DFT results

1. ScGaO3 (space group Pnma): HSEsol magnetic moment 0.00 μB per formula unit
2. Sr4CoAu (space group P4/mmm): rev-vdW-DF2 magnetic moment 0.11 μB per formula unit
3. MnRu5Si4 (space group P4/mmm): PBEsol (remark: not the ground state) magnetic moment 3.52 μB per formula unit
4. LaEu2PdPt2Pb3 (space group Amm2): r2SCAN magnetic moment 0.00 μB per formula unit
5. CdGeN2 (space group Pmc21): HSEsol magnetic moment 0.00 μB per formula unit
6. Ba2Mn3CuGe4 (space group P4/nmm): r2SCAN magnetic moment 0.00 μB per formula unit
7. ScCo (space group Pm-3m): r²SCAN+SOC magnetic moment 0.26 μB per formula unit
8. Fe2B (space group I4/mcm): r²SCAN+rVV10 magnetic moment 4.60 μB per formula unit
9. tetragonal Al1 Cr1 Si1 (space group P4/mmm): r2SCAN magnetic moment 0.00 μB per formula unit
10. NaIrP (space group P213): r2SCAN magnetic moment 0.00 μB per formula unit
11. tetragonal Mo1 Rh2 Tc1 (space group I-4m2): r2SCAN magnetic moment 0.00 μB per formula unit
12. tetragonal Co1 In1 W2 (space group I4/mmm): r2SCAN magnetic moment 0.00 μB per formula unit
13. B2 ScPt (space group Pm-3m): r2SCAN magnetic moment 0.00 μB per formula unit
14. trigonal Be2 Ni2 Si1 (space group P3m1): PBEsol magnetic moment 0.00 μB per formula unit
15. tetragonal Cu1 Mn1 Si2 Y1 (space group I-4m2): r2SCAN magnetic moment 3.52 μB per formula unit
16. rhombohedral Au1 S2 Tm1 (space group R-3m): r2SCAN (remark: 4f moments left out) magnetic moment 0.00 μB per formula unit
17. orthorhombic Al1 Pt5 Zr1 (space group Cmmm): r2SCAN magnetic moment 0.00 μB per formula unit
18. monoclinic Nb1 O5 Pb1 Tl3 (space group Cm): HSE06 magnetic moment 0.00 μB per formula unit
19. MnNi5 (space group P2/m): r2SCAN magnetic moment 7.05 μB per formula unit
20. α-zinc pyrovanadate: r2SCAN magnetic moment 0.00 μB per formula unit
21. monoclinic Na3 Se6 U2 V1 (space group C2/m): r2SCAN magnetic moment 8.00 μB per formula unit
22. monoclinic Bi1 Ca1 Na1 Se3 (space group Cm): r²SCAN+rVV10 magnetic moment 0.00 μB per formula unit
23. hexagonal aluminum antimonide (space group P6₃mc): r2SCAN magnetic moment 0.00 μB per formula unit
24. triclinic lithium orthoborate (space group P-1): r2SCAN magnetic moment 0.00 μB per formula unit
25. NaBa6 (space group P-1): r2SCAN magnetic moment 0.73 μB per formula unit
26. orthorhombic Ba1 Cu1 Se3 Y1 (space group Cmcm): r2SCAN magnetic moment 0.00 μB per formula unit
27. CsNbF6 (space group R-3): r2SCAN magnetic moment 0.00 μB per formula unit
28. tetragonal Gd1 N1 Sc2 Zn1 (space group P4/mmm): LDA+U+SOC (remark: another spin order may be lower) magnetic moment 7.38 μB per formula unit
29. BeAl15Hf7VO40 (space group P1): r²SCAN0 magnetic moment 0.00 μB per formula unit
30. trigonal Co1 Fe1 Si1 (space group P-3m1): r²SCAN+rVV10 magnetic moment 3.0 μB per formula unit
31. rhombohedral Cu1 Li3 S8 (space group R-3): r2SCAN magnetic moment 0.00 μB per formula unit
32. triclinic C1 N1 V6 (space group P1): r2SCAN magnetic moment 0.00 μB per formula unit